First-principles data

At the MACE-MPA-0 (machine-learned potential) level, Ba1 La1 N1 O1 [#160] shows an elastic constant C44 of 33.44 GPa, a Poisson's ratio from the Hill-averaged bulk and shear moduli of 0.289, a longitudinal wave speed cL in a polycrystal of 4.706 km s⁻¹, a S-wave velocity of the polycrystalline material of 2.565 km s⁻¹ and a θD from elastic constants of 313.7 K.
At the M05-2X level, calcium zirconate [#167] shows a computed bandgap energy of 8.91 eV.
According to HSE06, Ce1 N2 P2 Th2 [#166] has a computed minimum direct energy gap of 1.68 eV.
According to r²SCAN, Ga1 In1 S3 Se1 Zn1 [#1] has a hole mass 18° off the c-axis of 0.46 mₑ, a hole mass 15° off the (010) normal of 1.6 mₑ and a hole effective mass at 17° from the normal to the bc plane of 5.1 mₑ.
At the PET-OMAD-S (machine-learned potential) level, Al4 As4 In1 Sb1 [#160] (+0.5% biaxial strain in the (11-20) plane) (remark: without LO-TO splitting) shows a highest-frequency Γ mode without LO–TO splitting of 359 cm⁻¹.
According to r²SCAN+rVV10, AgI(110) covered by TiSi2(111) [Fddd] has a shortest nearest-neighbour distance across the interface of 2.56 Å and a dipole-induced potential shift at the interface of -0.25 eV.
At the BLYP level, L21 Co2FeSi shows a total magnetic moment per atom of 1.37 Bohr magnetons per atom. In experiments on it, the saturation moment per atom is 1.48 μB (full Heusler).
According to r²SCAN+SOC, Se1 Te1 Zn2 [#8] has a Seebeck coefficient at zero doping and T = 900 K of -517 μV/K.
According to r²SCAN with HSE06 band edges, Si on Al's site in GaAl3N4 [Pmn21] (site 2a at 0 0.83 0.5) has a (+1/0) charge transition level above the VBM of 4.91 eV and a (+1/0) charge transition level below the CBM of 0.06 eV.
At the HSE06 level, V_Cl in C4H2Cl2N4O2 [#15] (site 8f at 0.16 0.24 0.36) (remark: further charges may be stable) shows a (+1/0) charge transition level above the VBM of 0.57 eV and a (+1/0) charge transition level below the CBM of 2.93 eV.
According to PET-OMat-S (machine-learned potential), C2 Fe1 Ni5 Zn2 [#139] has a ΔHf of -0.08 eV/atom.
According to r²SCAN+U, Cu2 Ni1 O4 Sn1 [#10] has a total magnetic moment per atom of 0.00 Bohr magnetons per atom.
At the CHGNet 0.3.0 (machine-learned potential) level, Pb4Cd2Se3Te3 [Cm] (at 1.5 GPa) shows a volume of 29.5 Å³ per atom.
At the r²SCAN level, Fe1 Ga4 Ru5 [#123] shows a total magnetic moment per atom of 0.00 Bohr magnetons per atom.
According to optB86b-vdW, double perovskite La2FeCoO6 [#148] has a largest single-site spin moment (m_max) of 3.581 Bohr magnetons.
According to r²SCAN, Cu1 Mg8 Rh2 [#12] has a spectral extent of optical hyperbolicity of 0.00 eV and an average interband dielectric loss factor ε″ over the 800–2500 nm band of 40.
According to HSE06, Sn1 Y1 Zr1 [#129] (remark: without LO-TO splitting) has a highest-frequency Γ mode without LO–TO splitting of 223 cm⁻¹.
According to HSE06, As1 In4 P3 [#38] has an electronic part of the relative permittivity (εel) of 9.61, a RI of 3.10, a refractive index anisotropy (Δn) of 0.003, a below-bandgap Fresnel reflectance of 0.262 and an optical polarizability of 37.0 Å³ per formula unit.
According to HSE06, HCdOF [Pmn21] has a cell length a of 3.468 Å, a b lattice parameter of 5.534 Å, a c of 4.855 Å, a volumetric mass density of 5.290 g cm⁻³, an average nearest-neighbour interatomic distance of 1.491 Å and a minimum nearest-neighbour distance of 0.972 Å.
According to r²SCAN, Ac1 In1 Mg1 Zn2 [#119] has a CIELAB lightness of 79, a CIE 1976 a* coordinate of 0.00, a CIELAB yellow-blue coordinate b* of -1 and a C*ab of 1.
At the r²SCAN level, La2 Mn3 P4 Rh1 [#115] shows a ΔHf of -1.07 eV/atom.
At the HSE06+SOC level, conduction electrons in Ba2 F4 Mo1 O3 [#9] shows a thermopower at 300 K for a doping level of 1e+18 cm⁻³ of -692 μV/K, a thermopower at 300 K for a doping level of 1e+19 cm⁻³ of -494 μV/K, a thermopower at 300 K for a doping level of 1e+20 cm⁻³ of -296 μV/K and a thermopower at 300 K for a doping level of 1e+21 cm⁻³ of -103 μV/K.
At the r²SCAN+SOC level, C54 titanium digermanide [#70] shows a DOS within ~0.2 eV of EF of 0.334 states/eV per atom.
At the r²SCAN level, nickel(II) telluride [#160] shows an ε2 at 0.5 eV excluding the intraband (Drude) term of 66, an ε2 at 0.75 eV excluding the intraband (Drude) term of 35, an ε2 at 1 eV excluding the intraband (Drude) term of 28, an ε2 at 1.25 eV excluding the intraband (Drude) term of 31, an ε2 at 1.5 eV excluding the intraband (Drude) term of 25 and an ε2 at 2 eV excluding the intraband (Drude) term of 18.